r²SCAN predicts that LaRh3Ge2 [Imma] has a conventional cell volume of 417.6 Å³ and a number of formula units Z of 4.

r²SCAN gives monoclinic Zn2SSe [Cm, No. 8] a conventional cell volume (24 atoms) of 506.7 Å³.

GGA-PBEsol gives monoclinic NiPt2Pd3Si3 [Pm, No. 6] a unit-cell volume of 122.0 Å³ and a number of atoms in the cell of 9.

r²SCAN gives rhombohedral SnPbO3 [R3c, No. 161] a unit cell volume (hexagonal axes) of 409.8 Å³ and a number of formula units Z of 6.

PET-OMat-S (machine-learned potential) gives tetragonal SnPb4Se5 [I4/mmm, No. 139] a unit cell volume of 592.2 Å³ and a number of atoms in the cell of 20.

r²SCAN predicts that tetragonal TaBO4 [I41/amd, No. 141] has a volume of the conventional unit cell (Z = 4) of 212.2 Å³.

DFT-LDA gives orthorhombic AlGaAsSb [Pmm2, No. 25] a unit cell volume of 100.4 Å³ and a number of formula units Z of 1.

SCAN gives monoclinic AgLiO2 [C2/m, No. 12] a volume of the unit cell of 85.55 Å³ and a number of formula units Z of 2.

r²SCAN gives trigonal PdBF7 [P3m1, No. 156] a volume of the unit cell (Z = 1) of 115.6 Å³.

r²SCAN gives tetragonal Rh3IrBa4Sb4F4 [I-42m, No. 121] a unit-cell volume (32 atoms) of 731.1 Å³.

r²SCAN predicts that monoclinic In4Rb4Po3Te [Cm, No. 8] has a conventional cell volume of 998.1 Å³ and a number of formula units Z of 2.

r²SCAN predicts that KMnSe2 [R-3m] has a unit-cell volume (hexagonal axes, 12 atoms) of 292.4 Å³.

HSE predicts that orthorhombic ZrRb2Sb2 [Ibam, No. 72] has a unit cell volume of 881.1 Å³ and a number of formula units Z of 4.

SevenNet-0 (machine-learned potential) gives triclinic InScGa2O6 [P1, No. 1] a unit cell volume of 249.6 Å³, a number of atoms in the cell of 20 and a volume per atom of 12.48 Å³.

r2SCAN+U gives triclinic MnLi2O2F [P-1, No. 2] a unit cell volume of 106.6 Å³ and a number of formula units Z of 2.

BEEF-vdW predicts that rhombohedral LuLaMgSiO6 [R3, No. 146] has a cell volume (hexagonal axes, Z = 3) of 331.9 Å³.

GGA-PBEsol predicts that tetragonal InSc4N5 [I4/m, No. 87] has a unit cell volume of 228.4 Å³ and a number of atoms in the cell of 20.

PET-OMAD-S (machine-learned potential) gives orthorhombic Al2GaB2Sb5 [Imm2, No. 44] a conventional cell volume of 480.6 Å³ and a number of atoms in the cell of 20.

SevenNet-0 (machine-learned potential) predicts that C15 V2Ta [Fd-3m, No. 227] has a cell volume V (24 atoms) of 363.4 Å³.

GGA-PBEsol gives trigonal SrH2CdO2Cl2 [P3m1, No. 156] a unit cell volume (Z = 1) of 129.2 Å³.

PET-OMAD-S (machine-learned potential) predicts that Ni2Sn3 [P63/mmc] has a volume of the conventional unit cell of 183.5 Å³, a number of atoms in the cell of 10 and a volume per atom of 18.35 Å³.

MACE-MPA-0 (machine-learned potential) gives tetragonal AlV [P4/mmm, No. 123] a cell volume of 28.68 Å³ and a number of atoms in the cell of 2.

r²SCAN gives MgSc2N2F2 [F-43m] a volume of the unit cell of 734.5 Å³ and a number of formula units Z of 8.

PBEsol+D3 predicts that tetragonal AlIn2AgLa [I-4m2, No. 119] has a cell volume V (10 atoms) of 228.9 Å³ and a volume per atom of 22.89 Å³.